Calculated properties

Within r2SCAN with spin-orbit coupling, rhombohedral Sn2Pb2CaBa (space group R-3m, #166) is found to have a r2SCAN Weyl node separation Δk for the nodes nearest EF of 0.00 Å⁻¹.